Simulation summary

## S2 Se1 Sn6 Te3 (Pmmm, no. 47)
PET-OMAD-S (machine-learned potential) results
wavenumber of the lowest-lying optical phonon at the Brillouin zone centre (negative if imaginary): -102.1 cm-1

## LaSnBi2 (P4/mmm), neutral Sn interstitial, 32-atom cell
r2SCAN meta-GGA results
largest displacement of a host atom: 1.321 Å

## SrSnO3 (R-3)
r2SCAN meta-GGA results
B/G ratio: 2.49
longitudinal speed of sound: 5.75 km/s
transverse acoustic velocity: 2.94 km/s
average speed of sound: 3.30 km/s
characteristic Debye temperature Θ: 401 K
κL,min: 1.1 W/(m K)

## NiV2O6 (C2/c), (11-1) surface, ending in O over V
r2SCAN+U results
E_surf: 0.6 J/m^2

## Ag1 Cu1 O4 Pt1 (Imma, no. 74)
r2SCAN+U results
plasma frequency: 1.50 eV
√⟨v_F²⟩: 1.96 ×10⁵ m/s
ρλ: 44.9 ×10⁻¹⁶ Ω m²
minimum plasma energy ħω_p: 1.06 eV
plasma frequency along the direction where it is highest: 1.82 eV
electrical resistivity times electron mean free path (ρ·λ) for transport along the best axis: 32.1 ×10⁻¹⁶ Ω m²

## Li6CaI8 (Fm-3m)
r2SCAN shifted to the HSE06 gap with spin–orbit coupling results
absorption threshold for vertical transitions at α = 10 μm⁻¹: 5.40 eV
direct-transition absorption coefficient α(589 nm): 0.00 per μm
theoretical maximum power conversion efficiency of a 0.5 μm thick solar cell from direct absorption: 0.0 %

## Nd2WO6 (P212121)
r2SCAN meta-GGA results
Miller's rule coefficient Δ: 0.002 pm/V

## Hf1 Mg6 O8 (Fm-3m, no. 225)
r2SCAN meta-GGA results
shear modulus G: 99.9 GPa
Young's modulus E: 241 GPa
Poisson ratio (ν): 0.21
volumetric mass density: 4.78 g cm⁻³
bulk modulus B: 138 GPa
universal anisotropic index: 0.38

## Ag2CuVTe4 (P-42m), electrons
r2SCAN with spin–orbit coupling results
remark: The undoped crystal's own electrons and holes change the coefficient by 10 μV/K or more up to 10¹⁹ per cm³ at 600 K and up to 10²⁰ at 900 K, and the second set's often at heavier doping and lower temperature too. Those values, of which some even have their sign reversed, hang on the gap, and on giving electrons and holes the same relaxation time. r2SCAN usually makes a gap too narrow
Seebeck coefficient (1e+18 cm⁻³ doping, 300 K): -708 μV K⁻¹
Seebeck coefficient (1e+19 cm⁻³ doping, 300 K): -510 μV K⁻¹
Seebeck coefficient (1e+20 cm⁻³ doping, 300 K): -313 μV K⁻¹
Seebeck coefficient (1e+21 cm⁻³ doping, 300 K): -134 μV K⁻¹

## O24 P6 V5 W1 (P1, no. 1)
r2SCAN+U results
site-projected magnetic moment of W: -0.43 μB

## Ba1 Cu1 F6 (P-1, no. 2)
r2SCAN meta-GGA results
Ba 5p orbital occupancy per atom: 6.0
VBM-referenced center of mass of the occupied Ba 5p partial DOS: -8.81 eV
Cu 3d orbital occupancy per atom: 8.6
VBM-referenced center of mass of the occupied Cu 3d partial DOS: -4.24 eV
F 2p orbital occupancy per atom: 5.6
VBM-referenced center of mass of the occupied F 2p partial DOS: -2.04 eV

## Nb14WGa (P4/mmm)
r2SCAN meta-GGA results
average interband contribution to Im(ε) in the 800–2500 nm range: 57